Computed values

Q: What does r2SCAN+U give for trigonal Rb$_3$Cu$_2$CoCl$_9$ (P$\bar{3}$m1, trigonal)?
A: The N(E$_F$) is 0.16 per eV per atom, the unrenormalized Sommerfeld coefficient γ$_0$ is 5.5 mJ/(mol K²) and the crystallographic density D$_x$ is 3.62 g/cm3.

Task: estimate the DFT (r2SCAN) result for monoclinic Ca$_4$Ag$_5$Au$_2$ (P2/m, monoclinic).
Answer: distance to the convex hull 63 meV per atom, E$_{coh}$ 3.09 eV per atom, N(E$_F$) 0.35 per eV per atom, unrenormalized Sommerfeld coefficient γ$_0$ 9.1 mJ/(mol K²), crystallographic density D$_x$ 6.97 g/cm3 and formation energy per atom including spin-orbit coupling -0.412 eV per atom

Task: estimate the DFT (r2SCAN) result for FeSnRuO6 (P42nm).
Answer: distance to the convex hull 42 meV per atom, E$_{coh}$ 4.94 eV per atom, N(E$_F$) 0.04 per eV per atom, unrenormalized Sommerfeld coefficient γ$_0$ 0.81 mJ/(mol K²), crystallographic density D$_x$ 6.23 g/cm3 and formation energy per atom including spin-orbit coupling -1.462 eV per atom

Q: What does DFT (r2SCAN) give for orthorhombic YCoC$_2$ (Amm2, orthorhombic)?
A: The minimum optical phonon frequency ω$_{min}$ at the Γ point (imaginary modes negative) is 190.5 cm⁻¹, the coefficient of linear expansion at 300 K averaged over the three principal axes is 6.976 ppm/°C, the macroscopic Grüneisen parameter at 300 K is 1.376, the molar heat capacity at constant pressure and 300 K is 74.96 J/(mol K) and the S at 298.15 K is 74.80 J/(mol K).

Q: What does r2SCAN+rVV10 give for Bi2AsS (R-3m)?
A: The distance to the convex hull is 130 meV per atom, the E$_{coh}$ is 2.89 eV per atom, the N(E$_F$) is 0.46 per eV per atom, the unrenormalized Sommerfeld coefficient γ$_0$ is 4.36 mJ/(mol K²), the crystallographic density D$_x$ is 8.45 g/cm3 and the formation energy per atom including spin-orbit coupling is -0.055 eV per atom.

Q: What does DFT-PBEsol give for InAl2Sb3 (Pmn21)?
A: The minimum optical phonon frequency ω$_{min}$ at the Γ point (imaginary modes negative) is 33.51 cm⁻¹, the coefficient of linear expansion at 300 K averaged over the three principal axes is 3.671 ppm/°C, the macroscopic Grüneisen parameter at 300 K is 0.440, the molar heat capacity at constant pressure and 300 K is 139.86 J/(mol K) and the S at 298.15 K is 224.40 J/(mol K).

Q: What does r2SCAN+rVV10 give for orthorhombic Y$_2$As (Pnma, orthorhombic)?
A: The distance to the convex hull is 83 meV per atom, the E$_{coh}$ is 5.05 eV per atom, the N(E$_F$) is 0.56 per eV per atom, the unrenormalized Sommerfeld coefficient γ$_0$ is 3.96 mJ/(mol K²) and the crystallographic density D$_x$ is 5.41 g/cm3.

Task: estimate the DFT-PBEsol result for orthorhombic HfPtSi (Imm2, orthorhombic).
Answer: minimum optical phonon frequency ω$_{min}$ at the Γ point (imaginary modes negative) 91.32 cm⁻¹, coefficient of linear expansion at 300 K averaged over the three principal axes 8.430 ppm/°C, macroscopic Grüneisen parameter at 300 K 2.053, molar heat capacity at constant pressure and 300 K 70.98 J/(mol K) and S at 298.15 K 102.57 J/(mol K)